Simulation summary

HSE06 + spin-orbit coupling run on KLiYF5 (space group P2_1/c, No. 14), electron transport finished: Seebeck coefficient (1e+18 cm⁻³ doping, 300 K) = -434 μV/K, Seebeck coefficient (1e+19 cm⁻³ doping, 300 K) = -241 μV/K, Seebeck coefficient (1e+20 cm⁻³ doping, 300 K) = -84 μV/K
r2SCAN+rVV10 with independent particles and G0W0's gap, at 589 nm run on B1 RbI, lattice parameters and atomic positions from r2SCAN+rVV10 finished: refr. index = 1.64, birefringence δ = 0.000; vs measured: refractive index = 1.608 (at 10000 nm)
r2SCAN meta-GGA run on Sc2MgZrRh4 (space group R-3m, No. 166) (remark: metallic, and in good metals electrons carry most of the heat) finished: bulk/shear modulus ratio = 2.35, v_l = 5.53 km/s, shear wave velocity = 2.88 km/s, average acoustic velocity = 3.22 km/s, Debye characteristic temperature = 378 K, minimal lattice thermal conductivity (k_min) = 0.97 W/(m·K)
r2SCAN+rVV10 run on PbCl2-type BaBrCl, calculated at 300 K finished: κ_lat (a axis) = 0.78 W/(m·K), b-axis lattice thermal conductivity = 0.86 W/(m·K), κ_L,c = 0.54 W/(m·K)
r2SCAN shifted to the HSE06 gap run on Bi2PaMoO8 (space group Cmmm, No. 65) finished: theoretical absorption onset energy minus bandgap = 0.44 eV, direct optical absorption onset E_onset at 10 μm⁻¹ = 2.42 eV, absorption coefficient at 589 nm from direct transitions = 0.19 per μm, ideal solar cell efficiency for a 0.5 μm thick absorber with direct absorption only = 14.0 %
r2SCAN meta-GGA run on YScPTe (space group R3m, No. 160) finished: Fermi-level DOS projected onto Y 4d orbitals (per eV per Y atom) = 0.99, Fermi-level DOS projected onto Sc 3d orbitals (per eV per Sc atom) = 0.77, Fermi-level DOS projected onto P 3p orbitals (per eV per P atom) = 0.058, Fermi-level DOS projected onto Te 5s orbitals (per eV per Te atom) = 0.005, Fermi-level DOS projected onto Te 5p orbitals (per eV per Te atom) = 0.053
r2SCAN+U run on K2Mn3V2O8(OH)2 (space group C2/m, No. 12) finished: incompressibility = 66 GPa
r2SCAN+U run on Cs3Ca2PuO6 (space group C2/m, No. 12) finished: modulus of the Pu atomic spin moment with SO coupling = 2.65 Bohr magnetons